Computed values

| Compound | Theory | Remark | Result |
|---|---|---|---|
| CaF2 (111)/GaSe (0001) [P63/mmc] interface, lattice match 2 | r2SCAN+rVV10 | - | interfacial work of separation 0.205 J/m^2; minimum interfacial distance 3.09 Å; interface dipole potential 0.154 eV |
| BaSrTi2O6 (100) [perovskite (110)]/BiScO3 (010) interface | r2SCAN+rVV10 | - | interfacial work of separation 2.02 J/m^2; minimum interfacial distance 1.90 Å |
| CaMg2Bi2 (0001)/GaAs (100) interface, lattice match 4 | r2SCAN+rVV10 | - | interfacial work of separation 1.03 J/m^2; minimum interfacial distance 2.54 Å; interface dipole potential -1.10 eV |
| In (101)/Hf2N2S (01-11) interface | r2SCAN+rVV10 | this method failed a lab check: work of separation | interfacial work of separation 0.647 J/m^2 |
| ZrSi2 (010)/PbZrO3 (001) interface | r2SCAN+rVV10 | this method failed a lab check: work of separation | interfacial work of separation 1.73 J/m^2 |
| bilayer Ti2PTe2 | r2SCAN+rVV10 | this method failed a lab check: work of separation | work of adhesion 0.361 J/m^2 |
| bcc W (100)/Bi12GeO20 (100) interface | r2SCAN+rVV10 | this method failed a lab check: work of separation | interfacial work of separation 3.34 J/m^2 |
| ScAl3 (111)/Re (0001) interface | r2SCAN+rVV10 | - | interfacial work of separation 3.96 J/m^2; minimum interfacial distance 2.52 Å; work function of the film minus that of the substrate -0.72 eV |